DFT results

Calculations on α-Ti (#194) with r2SCAN meta-GGA yield a rms displacement along one axis at 298 K (Ti) of 0.082 Å.
Calculations on CsNaAgF6 (C2) with r2SCAN meta-GGA yield a mean Bader basin volume (Cs) of 37.2 Å³, a mean Bader basin volume (Na) of 8.4 Å³, a mean Bader basin volume (Ag) of 11.1 Å³ and a mean Bader basin volume (F) of 17.4 Å³.
Calculations on a (001)-oriented surface of Ta2W (#139) (4.9 Å slab) with r2SCAN meta-GGA (remark: doubtful) yield a density of states within about 0.2 eV of the Fermi level of 0.650 states/eV per atom.
With r²SCAN and r²SCAN+rVV10, we obtain for TlTbS2 (#166) a highest polar longitudinal frequency of 289 cm-1.
With r2SCAN meta-GGA, we obtain for Ti5TaCo4 (#123) an interband ε2 (3 eV) of 25 and an interband ε2 (5 eV) of 9.7.
Calculations on Nb3Si5C6Ge2 (P3m1) with r²SCAN-L yield a calculated band gap of 0.00 eV.
Calculations on Pm on Sr's site in Sr2ZnS3 (Pnma) (site 4c at 0.08 0.25 0.21, in the growth that favours it most) with r²SCAN with HSE06 band edges (remark: further charges may be stable) yield a formation energy with Fermi level in mid gap of -0.42 eV.
With DFT (PBEsol), we obtain for Ta4WMn5 (#123) (remark: without LO-TO splitting) a top optical phonon of 289 cm⁻¹.
With HSE06 hybrid DFT, we obtain for the (10-10) surface of BiB2O4F (P32) (ending in F (out of BiF2) over O and Bi, from the bulk band edges) a surface ionization energy of 8.61 eV.
Calculations on MoPt2Pd2 (#12) with MACE-MPA-0 (machine-learned potential) yield a volume of 15.3 Å³ per atom.
Calculations on Mg3FeO4 (Fmmm) with r²SCAN+U yield a hole mass (along c) of 4.2 m_e, a hole mass (along b) of 7.0 m_e and a hole mass (along a) of 16 m_e.
Calculations on ScAl2N3 (#36) with r2SCAN meta-GGA yield a largest coupling of a longitudinal thickness vibration of 19.8 %, a largest longitudinal piezoelectric strain coefficient of 19.9 pC/N, a largest longitudinal piezoelectric stress coefficient of 2.67 C/m², a largest transverse coefficient e31,f of a clamped film of 2.42 C/m², a largest longitudinal piezoelectric voltage coefficient of 103.6 mV m/N and a largest harvesting figure e31,f²/ε of 36.9 GPa.
Calculations on the R-3m PdCoO2(0001)/R-3m Bi2GeTe4(0001) interface with r²SCAN+rVV10 (remark: this method failed a lab check: work of separation) yield a work of separation of 2.28 J/m².
With DFT (PBEsol), we obtain for Sc5Co4Cu (#123) an energy of formation of -0.36 eV per atom.
With r²SCAN with HSE06 band edges, we obtain for F on O's site in MgGa2O4 (P4122) (site 8d at 0.01 0.26 0.75, in the growth that favours it most) (remark: further charges may be stable) a formation energy with Fermi level in mid gap of -0.32 eV.
Calculations on Ca2Au4ZnSn3 (#115) with r2SCAN meta-GGA yield an energy of formation of -0.51 eV per atom.
With r2SCAN meta-GGA, we obtain for Th4AmO10 (#139) a width of hyperbolic range of 0.13 eV and a mean interband ε2 from 800 to 2500 nm of 0.55.
With r²SCAN+rVV10, we obtain for Ba2GeSb4S10 (P42/mbc) (at 300 K) a frequency below which heat is carried in 100 nm grains (50%) of 26 cm-1 and a frequency below which heat is carried in 100 nm grains (90%) of 94 cm-1.
With r2SCAN meta-GGA, we obtain for Ni14SiP (#123) an energy of formation of -0.14 eV per atom.
Calculations on RuOBrCl (#44) with HSE06 hybrid DFT yield a calculated band gap of 1.98 eV.
With r²SCAN with HSE06's shift, we obtain for a-HfO2-ZrO2-Ta2O5 (40 mol% ZrO2 and 14.3 mol% Ta2O5, balance HfO2) (remark: a learned potential made the glass) a calculated Tauc gap of 4.950 eV and a refractive index at 633 nm of 2.156.
Calculations on C8H20Br2N2 (P21/c) with r²SCAN + spin-orbit coupling yield a valence spin splitting of 0.00 meV, a valence spin splitting coefficient α of 0.00 eV Å, a conduction spin splitting of 0.00 meV and a conduction spin splitting coefficient α of 0.00 eV Å.
With r2SCAN meta-GGA, we obtain for Sc5ZrAs6 (#12) (remark: metallic, and in good metals electrons carry most of the heat) a bulk over shear modulus of 1.49, a longitudinal sound speed of 5.98 km/s, a transverse sound speed of 3.56 km/s, a mean sound speed of 3.94 km/s, a Debye temperature of 429 K and a minimum lattice thermal conductivity of 0.98 W/(m K).
Calculations on a-Se70Si25As5 with r²SCAN+rVV10 (remark: a learned potential made the glass; this method failed its lab check; its conductivities tend to be low) yield a Allen-Feldman thermal conductivity (100 K) of 0.118 W/(m K), a Allen-Feldman thermal conductivity (150 K) of 0.128 W/(m K), a Allen-Feldman thermal conductivity (200 K) of 0.135 W/(m K), a Allen-Feldman thermal conductivity (250 K) of 0.139 W/(m K), a Allen-Feldman thermal conductivity (400 K) of 0.145 W/(m K) and a Allen-Feldman thermal conductivity (500 K) of 0.147 W/(m K).